DFT results

| Crystal | Space group | Theory | Real dielectric function ε1(633 nm) | Imaginary relative permittivity (2nk) at 633 nm |
|---|---|---|---|---|
| BaIrSb | P2_13, cubic | r2SCAN+rVV10 | 8.8 | 15 |